Computed values

Fe3CoMn2 in P4/mmm, no. 123 was studied in HSE06 (remark: doubtful: the cell isn't fully relaxed), where its unit cell volume (6 atoms) equals 82.81 Å³.

Sn2BiSbSe4S in Cm was studied in r2SCAN, where its unit cell volume equals 520.9 Å³ and its number of atoms in the cell equals 18.

Within PBEsol, Al2W2O7 in C2/m, no. 12 is found to have a unit cell volume (22 atoms) of 237.1 Å³ and a volume per atom of 10.78 Å³.

SrAg2Te2 in C2/c was studied in PBEsol, where its unit cell volume (20 atoms) equals 599.2 Å³.

Within HSE06, Ga3AlN4 in Pmn2_1, no. 31 is found to have a unit cell volume of 177.9 Å³ and a number of formula units Z of 2.

La4LuBiV6O24 in F222, no. 22 was studied in r2SCAN, where its unit cell volume equals 2107 Å³, its number of atoms in the cell equals 144 and its volume per atom equals 14.63 Å³.

Within r2SCAN, HfNiB4 in Pbam is found to have a unit cell volume of 209.0 Å³, a number of formula units Z of 4 and a volume per atom of 8.710 Å³.

β-Si3N4 in P6_3/m, no. 176 was studied in AM05, where its unit cell volume equals 147.4 Å³ and its number of formula units Z equals 2.

Within r2SCAN, ZnSc2O4 in Fd-3m is found to have a unit cell volume of 664.7 Å³ and a number of formula units Z of 8.

Zn4Sn3GeN8 in P1, no. 1 was studied in PBEsol, where its unit cell volume equals 205.5 Å³ and its number of formula units Z equals 1.

Within r²SCAN+rVV10, CaCo2Si2 in I4/mmm, no. 139 is found to have a unit cell volume (10 atoms) of 146.5 Å³.

gamma-TiCu in P4/nmm was studied in EAM (force field), where its unit cell volume (Z = 2) equals 59.40 Å³ and its volume per atom equals 14.85 Å³.

La2PtCu2 in C2/m was studied in r2SCAN, where its unit cell volume equals 464.6 Å³ and its number of formula units Z equals 4.

NaO in Cmce, no. 64 was studied in SevenNet-0 (machine-learned potential), where its unit cell volume (16 atoms) equals 219.6 Å³.

Within PET-MAD-S 1.6 (machine-learned potential), YAg2InH8 in I-4, no. 82 is found to have a unit cell volume (Z = 2) of 262.8 Å³.

Within r2SCAN, EuAl2Ge2 in P-3m1 is found to have a unit cell volume of 110.7 Å³ and a number of formula units Z of 1.

Ti4CoIr3Ge4 in Pm, no. 6 was studied in PET-OMat-S (machine-learned potential), where its unit cell volume (12 atoms) equals 181.5 Å³.

Within HSE06, Ra2BaWO6 in Fm-3m, no. 225 is found to have a unit cell volume (40 atoms) of 704.4 Å³.

Within HSE06, CsIn(CO3)2 in R-3, no. 148 is found to have a unit cell volume (hexagonal axes) of 459.3 Å³ and a number of atoms in the cell of 30.

CaBi2ZrO6 in R3 was studied in r2SCAN, where its unit cell volume (hexagonal axes, 30 atoms) equals 453.5 Å³ and its volume per atom equals 15.12 Å³.

Within MACE-MPA-0 (machine-learned potential), scheelite-type GdAsO4 is found to have a unit cell volume of 299.9 Å³ and a number of formula units Z of 4.

ZrAg2Zn in F-43m, no. 216 was studied in r2SCAN, where its unit cell volume (16 atoms) equals 279.5 Å³ and its volume per atom equals 17.47 Å³.

RbKCuBr4 in I-4m2, no. 119 was studied in PET-OMat-S (machine-learned potential), where its unit cell volume equals 555.2 Å³ and its number of formula units Z equals 2.

Within r2SCAN, SmMnSi in P4/nmm is found to have a unit cell volume of 121.6 Å³, a number of formula units Z of 2 and a volume per atom of 20.26 Å³.

SmPt2B2C in I4/mmm, no. 139 was studied in r2SCAN, where its unit cell volume equals 156.6 Å³ and its number of formula units Z equals 2.

Within r2SCAN, BaCaAu4 in P6/mmm, no. 191 is found to have a unit cell volume of 152.5 Å³ and a number of atoms in the cell of 6.

Within r2SCAN, BaUF6 in C2, no. 5 is found to have a unit cell volume of 699.4 Å³ and a number of atoms in the cell of 48.

Sr4Ir2O9 in P-3m1, no. 164 was studied in r2SCAN, where its unit cell volume (15 atoms) equals 218.9 Å³ and its volume per atom equals 14.59 Å³.

Ta2N in P-3m1, no. 164 was studied in PBEsol, where its unit cell volume equals 39.66 Å³ and its number of formula units Z equals 1.

TiV3O9 in C2/m, no. 12 was studied in HSE06, where its unit cell volume equals 621.9 Å³ and its number of formula units Z equals 4.

Ca3BiBrCl2 in P4/mmm, no. 123 was studied in r2SCAN, where its unit cell volume equals 221.6 Å³ and its number of formula units Z equals 1.

Within r2SCAN, Sm3Ni3Sb4 in I-43d, no. 220 is found to have a unit cell volume (40 atoms) of 876.4 Å³.